| crystal | symmetry | case | functional | remark | result | measured |
|---|---|---|---|---|---|---|
| F6HgRbSc | P312 | +1.2% uniaxial strain along [11-20] | HSE06+BSE | - | Eb (lowest direct exciton) 2.220 eV; energy of the first bright exciton 3.184 eV; index of refraction at 589 nm (excitons included) 1.581 | - |
| Ca3WO6 | C2/m | +1.5% uniaxial strain along [100] | HSE06+BSE | - | Eb (lowest direct exciton) 1.166 eV; energy of the first bright exciton 4.003 eV; index of refraction at 589 nm (excitons included) 2.175 | - |
| bromoform (CHBr3) | P63 | - | HSE06+BSE | - | Eb (lowest direct exciton) 2.249 eV; energy of the first bright exciton 3.477 eV; index of refraction at 589 nm (excitons included) 1.901 | - |
| F6HfZn | Fm-3m | - | HSE06+BSE | - | Eb (lowest direct exciton) 3.252 eV; energy of the first bright exciton 7.430 eV; index of refraction at 589 nm (excitons included) 1.511 | - |
| CaLa2TiO6 | R-3 | on the lattice of CaLa2ZrO6 | HSE06+BSE | doubtful | Eb (lowest direct exciton) 0.893 eV; energy of the first bright exciton 4.174 eV; absorption edge at α = 10 μm⁻¹ 4.082 eV; reflectance at 589 nm 14.41 %; index of refraction at 589 nm 2.224 | - |
| zinc blende BeS | - | +0.75% biaxial strain in the (111) plane | HSE06+BSE | - | Eb (lowest direct exciton) 0.306 eV; energy of the first bright exciton 6.296 eV; index of refraction at 589 nm (excitons included) 2.508 | - |
| alpha-cristobalite GeO2 | P41212 | -1% uniaxial strain along [100] | HSE06+BSE | - | Eb (lowest direct exciton) 0.980 eV; index of refraction at 589 nm (excitons included) 1.748 | unstrained GeO2 (quartz, P3121): refractive index = 1.735 |
| RbScS2 | P63/mmc | on the lattice of CsScS2 | HSE06+BSE | - | Eb (lowest direct exciton) 0.488 eV; energy of the first bright exciton 2.943 eV; index of refraction at 589 nm (excitons included) 2.611 | - |
| Br3HSi | P6_3 | at 4 GPa | HSE06+BSE | - | Eb (lowest direct exciton) 0.878 eV; energy of the first bright exciton 4.949 eV; index of refraction at 589 nm (excitons included) 2.055 | - |
| C3H5AuClN | P21/m | - | HSE06+BSE | - | Eb (lowest direct exciton) 1.610 eV; energy of the first bright exciton 3.409 eV; index of refraction at 589 nm (excitons included) 1.909 | - |
| KScC2O6 | R-3 | on the lattice of KTlC2O6 | HSE06+BSE | - | Eb (lowest direct exciton) 2.210 eV; energy of the first bright exciton 4.494 eV; absorption edge at α = 10 μm⁻¹ 4.429 eV; reflectance at 589 nm 7.276 %; index of refraction at 589 nm 1.739 | - |
| CH4N2Se | P-42_1m | - | HSE06+BSE | - | Eb (lowest direct exciton) 2.202 eV; energy of the first bright exciton 3.425 eV | - |
| h-BN | P6_3/mmc | +1.2% biaxial strain in the (0001) plane | HSE06+BSE | - | Eb (lowest direct exciton) 0.792 eV; energy of the first bright exciton 5.132 eV; index of refraction at 589 nm (excitons included) 2.189 | unstrained BN (hexagonal (graphite-like), P63/mmc): refractive index = 1.8 (300 K, infrared); unstrained BN (hexagonal, P63/mmc): exciton binding energy = 150 meV (approximate) |
| Al2O6PbZr | R32 | - | QSGW+BSE | - | Eb (lowest direct exciton) 0.566 eV; energy of the first bright exciton 4.435 eV; index of refraction at 589 nm (excitons included) 2.256 | - |
| SrHfO3 | Cmcm | - | G0W0+BSE | - | Eb (lowest direct exciton) 0.541 eV; index of refraction at 589 nm (excitons included) 1.998 | - |
| CsFH | C2/m | at 1.5 GPa | HSE06+BSE | - | Eb (lowest direct exciton) 1.192 eV; index of refraction at 589 nm (excitons included) 1.610 | - |
| C4H11NO2Te | Pmn21 | - | G0W0+BSE | - | Eb (lowest direct exciton) 1.526 eV; energy of the first bright exciton 4.667 eV; index of refraction at 589 nm (excitons included) 1.659 | - |
| As2CNa2 | I4/mmm | - | HSE06+BSE | - | Eb (lowest direct exciton) 0.440 eV | - |
| Sr3HfSnO7 | I4mm | on the lattice of Ca3HfSnO7 | G0W0+BSE | - | Eb (lowest direct exciton) 0.631 eV; energy of the first bright exciton 5.392 eV; index of refraction at 589 nm (excitons included) 2.014 | - |
| LuO4Ta | I4_1/a | at 20 GPa | HSE06+BSE | doubtful | Eb (lowest direct exciton) 0.615 eV; energy of the first bright exciton 5.609 eV; index of refraction at 589 nm (excitons included) 2.239 | - |
| B3Ca4LaO10 | Cm | at 10 GPa | G0W0+BSE | doubtful | Eb (lowest direct exciton) 1.013 eV; energy of the first bright exciton 6.485 eV; index of refraction at 589 nm (excitons included) 1.784 | - |
| MgGeF6 | P-31c | - | HSE06+BSE | - | Eb (lowest direct exciton) 2.586 eV; energy of the first bright exciton 6.433 eV; absorption edge at α = 10 μm⁻¹ 6.303 eV; reflectance at 589 nm 3.869 %; index of refraction at 589 nm 1.490 | - |
| CsF6KSe | P312 | - | HSE06+BSE | - | Eb (lowest direct exciton) 2.453 eV; energy of the first bright exciton 3.409 eV; absorption edge at α = 10 μm⁻¹ 3.337 eV; reflectance at 589 nm 5.201 %; index of refraction at 589 nm 1.591 | - |
| N2NbO6Sr4Ta | Amm2 | - | HSE06+BSE | doubtful: the k-mesh, or the interpolation on it, may be too coarse | Eb (lowest direct exciton) 0.460 eV; energy of the first bright exciton 1.430 eV | - |